First-principles data

r²SCAN run on Ag8Zn2Sn in C2/m finished: distance to the convex hull = 85 meV per atom, cohesive energy = 2.59 eV atom⁻¹, electronic density of states at the Fermi level N(EF) = 0.24 per eV per atom, bare linear specific-heat coefficient γb = 6.3 mJ/(mol K²), calculated density = 9.30 g/cm^3, formation energy with SOC = 0.065 eV atom⁻¹
r2SCAN+rVV10 run on Cu2InTe3 in Imm2 finished: distance to the convex hull = 2 meV per atom, cohesive energy = 3.31 eV atom⁻¹, electronic density of states at the Fermi level N(EF) = 0.42 per eV per atom, bare linear specific-heat coefficient γb = 6.00 mJ/(mol K²), calculated density = 6.21 g/cm^3, formation energy with SOC = -0.240 eV atom⁻¹
r²SCAN run on Cr3Ir in Pm-3n finished: distance to the convex hull = 89 meV per atom, cohesive energy = 4.43 eV atom⁻¹, electronic density of states at the Fermi level N(EF) = 0.94 per eV per atom, bare linear specific-heat coefficient γb = 8.88 mJ/(mol K²), calculated density = 11.03 g/cm^3, formation energy with SOC = -0.044 eV atom⁻¹
r2SCAN+rVV10 run on Zr4SrSe8 in R-3m finished: distance to the convex hull = 8 meV per atom, cohesive energy = 5.35 eV atom⁻¹, electronic density of states at the Fermi level N(EF) = 0.36 per eV per atom, bare linear specific-heat coefficient γb = 11.0 mJ/(mol K²), calculated density = 5.00 g/cm^3
r²SCAN run on In3Cu3Ba in Pmmn finished: distance to the convex hull = 114 meV per atom, cohesive energy = 3.20 eV atom⁻¹, electronic density of states at the Fermi level N(EF) = 0.35 per eV per atom, bare linear specific-heat coefficient γb = 5.81 mJ/(mol K²), calculated density = 7.50 g/cm^3
r²SCAN run on Ni3Lu2Si5 in Ibam finished: distance to the convex hull = 0.0 meV per atom, cohesive energy = 5.36 eV atom⁻¹, electronic density of states at the Fermi level N(EF) = 0.24 per eV per atom, bare linear specific-heat coefficient γb = 5.8 mJ/(mol K²), calculated density = 7.71 g/cm^3
r²SCAN run on AlSb2O6 in P321 finished: distance to the convex hull = 110 meV per atom, cohesive energy = 4.79 eV atom⁻¹, electronic density of states at the Fermi level N(EF) = 0.17 per eV per atom, bare linear specific-heat coefficient γb = 3.60 mJ/(mol K²), calculated density = 6.09 g/cm^3, formation energy with SOC = -1.922 eV atom⁻¹
r²SCAN run on SrIr2Sb2 in C2/m finished: distance to the convex hull = 67 meV per atom, cohesive energy = 4.77 eV atom⁻¹, electronic density of states at the Fermi level N(EF) = 0.34 per eV per atom, bare linear specific-heat coefficient γb = 4.00 mJ/(mol K²), calculated density = 10.16 g/cm^3, formation energy with SOC = -0.514 eV atom⁻¹
r²SCAN run on SnZn2Ni8 in C2/m finished: distance to the convex hull = 46 meV per atom, cohesive energy = 4.04 eV atom⁻¹, electronic density of states at the Fermi level N(EF) = 0.72 per eV per atom, bare linear specific-heat coefficient γb = 18.8 mJ/(mol K²), calculated density = 9.32 g/cm^3, formation energy with SOC = -0.095 eV atom⁻¹
r²SCAN run on Sn2AgPd in P-3m1 finished: distance to the convex hull = 45 meV per atom, cohesive energy = 3.58 eV atom⁻¹, electronic density of states at the Fermi level N(EF) = 0.34 per eV per atom, bare linear specific-heat coefficient γb = 3.24 mJ/(mol K²), calculated density = 8.70 g/cm^3, formation energy with SOC = -0.204 eV atom⁻¹
r2SCAN+rVV10 run on Zr2Y3N4 in P-3m1 finished: distance to the convex hull = 44 meV per atom, cohesive energy = 6.71 eV atom⁻¹, electronic density of states at the Fermi level N(EF) = 0.22 per eV per atom, bare linear specific-heat coefficient γb = 4.59 mJ/(mol K²), calculated density = 6.17 g/cm^3
r²SCAN run on Ti5Ga4 in P63/mcm finished: distance to the convex hull = 18 meV per atom, cohesive energy = 4.36 eV atom⁻¹, electronic density of states at the Fermi level N(EF) = 0.84 per eV per atom, bare linear specific-heat coefficient γb = 17.73 mJ/(mol K²), calculated density = 5.98 g/cm^3
r²SCAN run on Mn4LaAs12 in Im-3 finished: distance to the convex hull = 85 meV per atom, cohesive energy = 3.36 eV atom⁻¹, electronic density of states at the Fermi level N(EF) = 0.40 per eV per atom, bare linear specific-heat coefficient γb = 16.1 mJ/(mol K²), calculated density = 6.40 g/cm^3
r²SCAN run on SmZn2Al2 in I4/mmm finished: distance to the convex hull = 0.0 meV per atom, electronic density of states at the Fermi level N(EF) = 0.26 per eV per atom, bare linear specific-heat coefficient γb = 3.10 mJ/(mol K²), calculated density = 5.99 g/cm^3
r²SCAN run on Nb5Sb in Cmmm finished: distance to the convex hull = 80 meV per atom, cohesive energy = 5.95 eV atom⁻¹, electronic density of states at the Fermi level N(EF) = 0.79 per eV per atom, bare linear specific-heat coefficient γb = 11.16 mJ/(mol K²), calculated density = 8.78 g/cm^3, formation energy with SOC = -0.163 eV atom⁻¹
r²SCAN run on In4ZnLa5 in P4/mmm finished: distance to the convex hull = 18 meV per atom, cohesive energy = 3.65 eV atom⁻¹, electronic density of states at the Fermi level N(EF) = 0.61 per eV per atom, bare linear specific-heat coefficient γb = 14.3 mJ/(mol K²), calculated density = 6.73 g/cm^3
r2SCAN+U run on Fe2LaBaO6 in P4/mmm finished: distance to the convex hull = 5 meV per atom, electronic density of states at the Fermi level N(EF) = 0.10 per eV per atom, bare linear specific-heat coefficient γb = 2.4 mJ/(mol K²), calculated density = 6.59 g/cm^3
r²SCAN run on Mg2HfIn in P4/mmm finished: distance to the convex hull = 2 meV per atom, cohesive energy = 3.18 eV atom⁻¹, electronic density of states at the Fermi level N(EF) = 0.40 per eV per atom, bare linear specific-heat coefficient γb = 3.76 mJ/(mol K²), calculated density = 6.75 g/cm^3, formation energy with SOC = -0.138 eV atom⁻¹
r²SCAN run on BaCa2Pt7B2 in R-3m finished: distance to the convex hull = 72 meV per atom, cohesive energy = 5.67 eV atom⁻¹, electronic density of states at the Fermi level N(EF) = 0.23 per eV per atom, bare linear specific-heat coefficient γb = 6.6 mJ/(mol K²), calculated density = 12.91 g/cm^3, formation energy with SOC = -0.775 eV atom⁻¹
r²SCAN run on SnY3S2 in P-3m1 finished: distance to the convex hull = 86 meV per atom, cohesive energy = 5.33 eV atom⁻¹, electronic density of states at the Fermi level N(EF) = 0.60 per eV per atom, bare linear specific-heat coefficient γb = 8.46 mJ/(mol K²), calculated density = 5.22 g/cm^3, formation energy with SOC = -1.744 eV atom⁻¹
r²SCAN run on Al3Cu2FeZr2Sc in Amm2 finished: distance to the convex hull = 65 meV per atom, cohesive energy = 4.70 eV atom⁻¹, electronic density of states at the Fermi level N(EF) = 0.56 per eV per atom, bare linear specific-heat coefficient γb = 11.88 mJ/(mol K²), calculated density = 5.48 g/cm^3
r²SCAN run on RuTmGe in Pnma finished: distance to the convex hull = 0.0 meV per atom, electronic density of states at the Fermi level N(EF) = 0.74 per eV per atom, bare linear specific-heat coefficient γb = 5.25 mJ/(mol K²), calculated density = 10.53 g/cm^3
r²SCAN run on ZrHf2Mg2 in I4/mmm finished: distance to the convex hull = 49 meV per atom, cohesive energy = 4.33 eV atom⁻¹, electronic density of states at the Fermi level N(EF) = 0.66 per eV per atom, bare linear specific-heat coefficient γb = 7.75 mJ/(mol K²), calculated density = 7.39 g/cm^3, formation energy with SOC = 0.036 eV atom⁻¹
r²SCAN run on AlPdZr in Cmcm finished: distance to the convex hull = 51 meV per atom, cohesive energy = 5.21 eV atom⁻¹, electronic density of states at the Fermi level N(EF) = 0.69 per eV per atom, bare linear specific-heat coefficient γb = 4.89 mJ/(mol K²), calculated density = 7.03 g/cm^3
r2SCAN+rVV10 run on K2PuSnTe4 in P2/m finished: distance to the convex hull = 41 meV per atom, cohesive energy = 3.42 eV atom⁻¹, electronic density of states at the Fermi level N(EF) = 0.60 per eV per atom, bare linear specific-heat coefficient γb = 11.36 mJ/(mol K²), calculated density = 5.51 g/cm^3, formation energy with SOC = -1.030 eV atom⁻¹
r²SCAN run on Zn7AgY2 in P-4m2 finished: distance to the convex hull = 34 meV per atom, cohesive energy = 2.47 eV atom⁻¹, electronic density of states at the Fermi level N(EF) = 0.49 per eV per atom, bare linear specific-heat coefficient γb = 11.6 mJ/(mol K²), calculated density = 6.82 g/cm^3
r²SCAN run on Ga7Co5Y in Imm2 finished: distance to the convex hull = 39 meV per atom, cohesive energy = 3.95 eV atom⁻¹, electronic density of states at the Fermi level N(EF) = 0.44 per eV per atom, bare linear specific-heat coefficient γb = 13.5 mJ/(mol K²), calculated density = 7.98 g/cm^3
r²SCAN run on Sc3Zr3RuTe2 in P-62m finished: distance to the convex hull = 83 meV per atom, cohesive energy = 5.13 eV atom⁻¹, electronic density of states at the Fermi level N(EF) = 0.45 per eV per atom, bare linear specific-heat coefficient γb = 9.54 mJ/(mol K²), calculated density = 6.61 g/cm^3, formation energy with SOC = -0.683 eV atom⁻¹
r²SCAN run on AuCu4U in F-43m finished: distance to the convex hull = 0.0 meV per atom, cohesive energy = 4.21 eV atom⁻¹, electronic density of states at the Fermi level N(EF) = 0.58 per eV per atom, bare linear specific-heat coefficient γb = 8.16 mJ/(mol K²), calculated density = 12.64 g/cm^3, formation energy with SOC = -0.155 eV atom⁻¹; vs experiment: Sommerfeld coefficient = 102 mJ/(mol K²) (AuBe5 type, polycrystal, fit 2-30 K, below magnetic ordering)
r²SCAN run on Cu5MgCa12 in Immm finished: distance to the convex hull = 38 meV per atom, cohesive energy = 2.61 eV atom⁻¹, electronic density of states at the Fermi level N(EF) = 0.82 per eV per atom, bare linear specific-heat coefficient γb = 34.9 mJ/(mol K²), calculated density = 2.51 g/cm^3
r²SCAN run on Pd3S in I-4 finished: distance to the convex hull = 103 meV per atom, cohesive energy = 3.98 eV atom⁻¹, electronic density of states at the Fermi level N(EF) = 0.30 per eV per atom, bare linear specific-heat coefficient γb = 2.80 mJ/(mol K²), calculated density = 9.75 g/cm^3; vs experiment: Pd3S (Ama2): density = 9.57 g/cm³ (single crystal, calculated from measured cell, X-ray)
r²SCAN run on Zn17Gd2 in P63/mmc finished: distance to the convex hull = 0.0 meV per atom, cohesive energy = 2.01 eV atom⁻¹, electronic density of states at the Fermi level N(EF) = 0.22 per eV per atom, bare linear specific-heat coefficient γb = 9.9 mJ/(mol K²), calculated density = 8.01 g/cm^3